Compound	Symmetry	Method	Result
GaInO3	R3c	SevenNet-l3i5 (machine-learned potential)	unit cell volume (hexagonal axes, 30 atoms) 345.2 Å³
monoclinic gallium orthoniobate (GaNbO4)	C2/m	LDA	conventional cell volume 292.8 Å³; number of formula units Z 4
CsCl-type LiAg	Pm-3m	PW91	volume of the unit cell 31.78 Å³; number of atoms in the cell 2
tetragonal stannic sulfide (SnS2)	P42/nmc	HSE06+D3	unit cell volume 148.7 Å³; number of atoms in the cell 6; volume per atom 24.78 Å³
tetragonal InRh2Pu2	P4/mbm	MACE-MPA-0 (machine-learned potential)	unit cell volume (Z = 2) 213.3 Å³; volume per atom 21.33 Å³
Zn3B7O13F	R3c	r2SCAN	conventional cell volume (hexagonal axes, 144 atoms) 1310 Å³
tetragonal IrLaC2	P41	PET-OMat-S (machine-learned potential)	unit cell volume 246.4 Å³; number of atoms in the cell 16; volume per atom 15.40 Å³
monoclinic SnHg2Sr3Ge	C2/c	PBEsol	volume of the unit cell 851.7 Å³; number of atoms in the cell 28